Computed values

r2SCAN+rVV10 run on C15H11Cl2NO4 [P-1, #2] finished: electron DOS mass mde = 11 m0, 300 K effective density of conduction-band states NC = 8.9e+20 per cm³, energy separation between the two lowest conduction bands = 0.08 eV, hole mass = 30 m0, density of states effective mass of holes = 13 m0, Nv at 300 K = 1.2e+21 per cm³
Eliashberg theory (on r2SCAN's linear response, with PBEsol's spin-orbit correction) run on Nb5W3 [P4/mmm, #123] finished: Sommerfeld coefficient γ (r2SCAN, SOC-corrected where applicable) = 24.71 mJ/(mol K²), anisotropic Eliashberg Tc (r2SCAN, with any spin-orbit correction) = 2.2 K, electron-phonon coupling constant = 0.56, superconducting critical temperature Tc from the isotropic Eliashberg equations = 1.8 K, intrinsic London penetration depth from r²SCAN, with any correction for spin-orbit coupling = 35 nm, ξ0 (clean limit, r2SCAN + any SOC correction) = 307 nm
DFT (r2SCAN) run on Ag2BiS3 [P-1, #2], (212) surface, outermost layer S (out of Ag2BiS3), subsurface Ag2BiS3 finished: workfunction = 5.4 eV
r2SCAN+rVV10 run on film of perovskite GdScO3(110) on hexagonal WSe2(0001) finished: separation work = 0.396 J/m^2, smallest cross-interface atomic separation = 3.09 Å, interface dipole = -0.206 eV